{"compound": "ScIrSi3", "space_group": "I4mm", "method": "GGA-PBEsol", "cell volume [Å³]": 160.8, "number of atoms in the cell": 10}
{"compound": "rock-salt magnesium telluride", "method": "PET-OMat-S+D3(BJ) (machine-learned potential)", "cell volume [Å³]": 203.2, "number of atoms in the cell": 8, "volume per atom [Å³]": 25.40}
{"compound": "rock-salt lithium chloride", "method": "LDA", "cell volume (Z = 4) [Å³]": 123.2}
{"compound": "monoclinic Au₃In₂Sn₃", "space_group": "Pm, #6", "method": "GGA-PBE", "cell volume (8 atoms) [Å³]": 199.9}
{"compound": "monoclinic NbCdI₄", "space_group": "C2/m, #12", "method": "HSE06+D3(BJ)", "remark": "doubtful: the cells may be in different spin or electronic states, so their differences needn't come from the stated change", "cell volume (12 atoms) [Å³]": 372.4}
{"compound": "trigonal Zr₂TiO₆", "space_group": "P3̄m1, #164", "method": "SevenNet-0 (machine-learned potential)", "cell volume [Å³]": 96.72, "number of atoms in the cell": 9}
{"compound": "ErRhP", "space_group": "I41md", "method": "r²SCAN", "cell volume (Z = 4) [Å³]": 216.0, "volume per atom [Å³]": 18.00}
{"compound": "tetragonal YNbO4", "space_group": "I41/a", "method": "MACE-MPA-0 (machine-learned potential)", "cell volume [Å³]": 311.2, "number of atoms in the cell": 24, "volume per atom [Å³]": 12.97}